{"formula": "aluminum vanadate (AlVO4)", "sg": "Cmmm", "xc": "MACE-MPA-0+D3(BJ) (machine-learned potential)", "unit cell volume [Å³]": 113.6, "number of formula units Z": 2}